First-principles data

## Ba/Ga₂AsP(110) Schottky junction
r2SCAN with HSE06 band edges results
remark: this method failed a lab check: a barrier's change between two contacts on one III–V crystal; this method failed a lab check: a barrier's change between two nitrides or other such compounds on Si or Ge
barrier height Φ_Bn: 1.40 eV
barrier height Φ_Bp: 0.405 eV

## orthorhombic NiSi(001)/trigonal CaMg₂Bi₂(101̄1) interface
r2SCAN+rVV10 with HSE06 band edges results
remark: this method failed a lab check: a barrier's change between two metals on one substrate
barrier height Φ_Bn: 0.56 eV

## TiSi₂(001) (Cmcm)/tetragonal CdSiAs₂(110) interface
r2SCAN+rVV10 with HSE06 band edges results
remark: this method failed a lab check: a barrier's change between two metals on one substrate
barrier height Φ_Bn: 0.531 eV
barrier height Φ_Bp: 0.923 eV

## PtPb₄/AlAs(001) Schottky junction
r2SCAN with HSE06 band edges results
remark: this method failed its lab check
barrier height Φ_Bn: 1.27 eV
barrier height Φ_Bp: 0.72 eV